Simulation summary

| Compound | Symmetry | Functional | Cell volume [Å³] | Number of atoms in the cell |
|---|---|---|---|---|
| Na3InSiO5 | Pna21, #33 | DFT-r2SCAN | 557.6 | 40 |